MgMnFeO4 (space group P4122) by r2SCAN+U → m*_DOS (electrons) 2.0 m₀, CB effective density of states at 300 K 7e+19 cm^-3, energy difference from the first conduction band to the next with the same spin 0.00 eV, energy of the opposite-spin conduction band minimum above the CBM 2.13 eV, mh* 9.8 m₀, DOS effective mass m*_DOS (holes) 8.7 m₀
Cu2ZnSiTeS3 (space group Cm) by r2SCAN → m*_DOS (electrons) 0.25 m₀, CB effective density of states at 300 K 3.1e+18 cm^-3, E_CB2 − E_CB1 0.65 eV, mh* 0.87 m₀, DOS effective mass m*_DOS (holes) 2.5 m₀, effective density of states at the valence band edge at 300 K 9.7e+19 cm^-3
CsHICl (space group Pm) by r2SCAN+rVV10 → m*_DOS (electrons) 0.50 m₀, CB effective density of states at 300 K 9e+18 cm^-3, E_CB2 − E_CB1 0.44 eV, mh* 1.7 m₀, DOS effective mass m*_DOS (holes) 4.2 m₀, effective density of states at the valence band edge at 300 K 2.1e+20 cm^-3
Ra2Cu2VF12 (space group P-1) by r2SCAN+U → m*_DOS (electrons) 28 m₀, CB effective density of states at 300 K 3.7e+21 cm^-3, energy difference from the first conduction band to the next with the same spin 0.06 eV, mh* 32 m₀, DOS effective mass m*_DOS (holes) 19 m₀, effective density of states at the valence band edge at 300 K 2e+21 cm^-3
CdInGaTe2Se2 (space group C2) by r2SCAN+rVV10 → m*_DOS (electrons) 0.17 m₀, CB effective density of states at 300 K 1.7e+18 cm^-3, E_CB2 − E_CB1 1.09 eV, mh* 0.41 m₀, DOS effective mass m*_DOS (holes) 0.68 m₀, effective density of states at the valence band edge at 300 K 1.4e+19 cm^-3
NaGeBr3 (space group R3c) by r2SCAN+rVV10 → m*_DOS (electrons) 1.5 m₀, CB effective density of states at 300 K 4.6e+19 cm^-3, E_CB2 − E_CB1 0.00 eV, mh* 0.42 m₀, DOS effective mass m*_DOS (holes) 0.40 m₀, effective density of states at the valence band edge at 300 K 6.4e+18 cm^-3
LiPuSbS4 (space group Imma) by r2SCAN+rVV10 → m*_DOS (electrons) 9.8 m₀, CB effective density of states at 300 K 7.7e+20 cm^-3, energy difference from the first conduction band to the next with the same spin 0.00 eV, mh* 0.66 m₀, DOS effective mass m*_DOS (holes) 0.72 m₀, effective density of states at the valence band edge at 300 K 1.5e+19 cm^-3
Ca4Mn3O10 (space group Pbca) by r2SCAN+U → m*_DOS (electrons) 1.4 m₀, CB effective density of states at 300 K 4.3e+19 cm^-3, energy difference from the first conduction band to the next with the same spin 0.00 eV, mh* 8.0 m₀, DOS effective mass m*_DOS (holes) 11 m₀, effective density of states at the valence band edge at 300 K 9.7e+20 cm^-3
Tl2WCl2F4 (space group C2/m) by r2SCAN+U → m*_DOS (electrons) 12 m₀, CB effective density of states at 300 K 1e+21 cm^-3, energy difference from the first conduction band to the next with the same spin 0.60 eV, mh* 4.6 m₀, DOS effective mass m*_DOS (holes) 6.3 m₀, effective density of states at the valence band edge at 300 K 4e+20 cm^-3
CsRb2KI4 (space group P2/m) by r2SCAN+rVV10 → m*_DOS (electrons) 0.35 m₀, CB effective density of states at 300 K 5.1e+18 cm^-3, E_CB2 − E_CB1 0.50 eV, mh* 2.5 m₀, DOS effective mass m*_DOS (holes) 4.4 m₀, effective density of states at the valence band edge at 300 K 2.3e+20 cm^-3
GaAlVF6 (space group P312) by r2SCAN+U → m*_DOS (electrons) 1.6 m₀, CB effective density of states at 300 K 4.9e+19 cm^-3, energy difference from the first conduction band to the next with the same spin 0.94 eV, energy of the opposite-spin conduction band minimum above the CBM 0.07 eV, mh* 31 m₀, DOS effective mass m*_DOS (holes) 15 m₀
Rb2HgPo (space group Fm-3m) by r2SCAN+rVV10 → m*_DOS (electrons) 1.2 m₀, CB effective density of states at 300 K 3.4e+19 cm^-3, E_CB2 − E_CB1 0.49 eV, mh* 0.90 m₀, DOS effective mass m*_DOS (holes) 3.7 m₀, effective density of states at the valence band edge at 300 K 1.8e+20 cm^-3
RbBaPaS4 (space group I4mm) by r2SCAN+rVV10 → m*_DOS (electrons) 6.0 m₀, CB effective density of states at 300 K 3.7e+20 cm^-3, E_CB2 − E_CB1 0.00 eV, mh* 0.95 m₀, DOS effective mass m*_DOS (holes) 1.5 m₀, effective density of states at the valence band edge at 300 K 4.7e+19 cm^-3
YVSbO6 (space group Cc) by r2SCAN+U → m*_DOS (electrons) 4.3 m₀, CB effective density of states at 300 K 2.3e+20 cm^-3, energy difference from the first conduction band to the next with the same spin 0.00 eV, energy of the opposite-spin conduction band minimum above the CBM 0.66 eV, mh* 15 m₀, DOS effective mass m*_DOS (holes) 9.1 m₀
Sn2P2S6 (space group P21/c) by r2SCAN → m*_DOS (electrons) 1.3 m₀, CB effective density of states at 300 K 3.8e+19 cm^-3, E_CB2 − E_CB1 0.34 eV, mh* 0.90 m₀, DOS effective mass m*_DOS (holes) 2.7 m₀, effective density of states at the valence band edge at 300 K 1.1e+20 cm^-3
Rb2TiCl2F4 (space group C2/m) by r2SCAN → m*_DOS (electrons) 29 m₀, CB effective density of states at 300 K 3.9e+21 cm^-3, E_CB2 − E_CB1 0.00 eV, mh* 7.7 m₀, DOS effective mass m*_DOS (holes) 11 m₀, effective density of states at the valence band edge at 300 K 8.9e+20 cm^-3